crystal	symmetry	functional	remark	bulk-to-shear modulus ratio	longitudinal speed of sound [km/s]	shear wave velocity [km/s]	Debye-averaged speed of sound [km/s]	T_Debye [K]	κ_min [W/(m·K)]
Sc3Hf2Zr3	Immm, No. 71	r2SCAN	metallic, and in good metals electrons carry most of the heat	2.28	4.27	2.24	2.51	261	0.60
NiRhCuAl	F-43m, No. 216	r2SCAN	metallic, and in good metals electrons carry most of the heat	2.60	5.93	2.99	3.35	434	1.3
YIn3S6	P21/m	r2SCAN	-	2.29	4.84	2.54	2.85	304	0.71
Ca2Pd2Ge3	Cmcm, No. 63	r2SCAN	metallic, and in good metals electrons carry most of the heat	1.80	4.95	2.80	3.11	343	0.81
C6H18N2O6S2Zn	C2/c, No. 15	r2SCAN+rVV10	-	2.51	4.24	2.16	2.43	343	1.1
EuRhGe3	I4mm	r2SCAN	metallic, and in good metals electrons carry most of the heat	2.23	4.37	2.32	2.59	286	0.69
ordered MoSe1.5S0.5	P-6m2, No. 187	r2SCAN+rVV10	-	1.44	3.96	2.38	2.63	288	0.66
Ti7Al6	R-3m	r2SCAN	metallic, and in good metals electrons carry most of the heat	1.40	7.60	4.59	5.08	594	1.4
VCrMn	P4mm, No. 99	r2SCAN	metallic, and in good metals electrons carry most of the heat	1.14	5.71	3.63	3.99	503	1.3
LuGaO3	P63cm	r2SCAN	-	2.13	6.04	3.25	3.63	474	1.3
CoRuRh6	P4/mmm	r2SCAN	metallic, and in good metals electrons carry most of the heat	1.69	6.37	3.66	4.07	509	1.3
Hf3Ir2Au3	P-62m	r2SCAN	metallic, and in good metals electrons carry most of the heat	2.49	3.97	2.03	2.27	257	0.64